Computed values

| Formula | Symmetry | System | Method | Result |
|---|---|---|---|---|
| AgCuAu2Sn2 | Immm | -2% uniaxial strain along [100] | PET-OMat-S (machine-learned potential) | elastic strain energy 1.114 meV atom⁻¹; uniaxial stress (+ tensile, − compressive) -0.848 GPa |
| SrMgF4 | No. 36 | (100) face, SrMgF4 termination above SrMgF4 | r²SCAN | occupied surface-state level above the bulk VBM 0.37 eV; isotropic part of the surface stress tensor (positive for tension) 0.6 N/m |
| Ge2SnS3 | P-3m1 | - | r²SCAN | formation energy -0.22 eV per atom |
| Sr2ZnGeS5 | No. 14 | - | r²SCAN | formation energy -1.48 eV per atom |
| Mg4SnSi | No. 123 | - | r²SCAN | C11 109 GPa; C12 19.9 GPa; C13 24.7 GPa; C33 107 GPa; C44 43.7 GPa; C66 40.7 GPa |
| Na3Ga(SO4)3 | No. 148 | - | r²SCAN | Vzz at the Na nucleus 0.71 ×10²¹ V/m²; quadrupole asymmetry parameter for sodium 0.44; magnitude of CQ(Na) 1.78 MHz; position of the highest-frequency peak in the sodium NQR spectrum 0.919 MHz; Vzz at the S nucleus -3.19 ×10²¹ V/m²; quadrupole asymmetry parameter for sulfur 0.96 |
| TlErS2 (0001) grown on Ag3AsS4 (010) | - | - | r2SCAN+rVV10 | work of interfacial separation 0.362 J/m²; shortest distance across the interface 2.94 Å; interface dipole potential step ΔV -0.844 eV |
| PaNp2S6 | No. 71 | - | r²SCAN | volume per atom 23.1 Å³/atom |
| Th2(BO4)(PO4) | No. 14 | - | r²SCAN | electron effective mass 37.00 m₀ |
| LaNi4Sn6 | Fmm2 | - | r²SCAN | per-atom electron population of the occupied La(5d) states 2.4; barycentre of the filled part of the La 5d band referenced to the Fermi energy -2.87 eV; per-atom electron population of the occupied La(4f) states 0.2; barycentre of the filled part of the La 4f band referenced to the Fermi energy -1.76 eV; per-atom electron population of the occupied Ni(3d) states 9.0; barycentre of the filled part of the Ni 3d band referenced to the Fermi energy -2.19 eV |
| GdRu2Al10 | No. 63 | (110) face, 2 Al termination above Al | r²SCAN | electron work function 4.31 eV |
| Rb3K3TeS2Se3 | No. 146 | +0.75% uniaxial strain parallel to [1-100] | r²SCAN | lowest zone-center optical phonon frequency (negative if imaginary) 43.12 cm^-1 |
| CsHoSiS4 | P212121 | - | r2SCAN+rVV10 | Si a-axis RMS displacement at 298 K 0.098 Å; u_rms(Si) along b at 298 K 0.096 Å; √⟨u_c²⟩ of Si at 298 K 0.106 Å; S a-axis RMS displacement at 298 K 0.111 Å; u_rms(S) along b at 298 K 0.110 Å; √⟨u_c²⟩ of S at 298 K 0.113 Å |
| 2H-MoSe2 | - | conduction electrons | HSE06 + spin-orbit coupling | S at carrier concentration 1e+18 cm⁻³ and T = 600 K -726 uV/K; S at carrier concentration 1e+19 cm⁻³ and T = 600 K -528 uV/K; S at carrier concentration 1e+20 cm⁻³ and T = 600 K -332 uV/K; S at carrier concentration 1e+21 cm⁻³ and T = 600 K -149 uV/K |
| Y5Si3O12N | No. 11 | - | r²SCAN | net magnetic moment μ 0.00 μB/atom |
| BaAgAs | No. 194 | silver antisite on the barium site (Ag_Ba), in the growth environment that most promotes this defect | r2SCAN+rVV10 with HSE06 band edges | formation energy E_f of the defect with charge 0 for a Fermi level at the top of the valence band 1.13 eV; formation energy E_f of the defect with charge -1 for a Fermi level at the top of the valence band 1.13 eV |